DFT results

Crystal, Space group, Functional, Result
scheelite-type ZrGeO4, -, BLYP, unit cell volume 265.9 Å³; number of atoms in the cell 24; volume per atom 11.08 Å³
YCo4Sn12, "Im-3, No. 204", r²SCAN, unit cell volume (34 atoms) 768.7 Å³
Nb2CSe2, "C2/m, No. 12", r²SCAN+D3(BJ), unit cell volume (10 atoms) 173.1 Å³
chalcopyrite CdSnAs2, I-42d, N12, unit cell volume (Z = 4) 448.4 Å³; volume per atom 28.02 Å³
Ti5VGe2B, "Amm2, No. 38", r²SCAN, unit cell volume 262.1 Å³; number of formula units Z 2
Ga3AlPSb3, "Cm, No. 8", AM05, unit cell volume 430.0 Å³; number of formula units Z 2
ordered AlP0.25As0.75, "I-42m, No. 121", PBE, unit cell volume (16 atoms) 366.1 Å³; volume per atom 22.88 Å³
Mn2Co3IrSi2, "P-4m2, No. 115", r²SCAN, unit cell volume (Z = 1) 93.04 Å³; volume per atom 11.63 Å³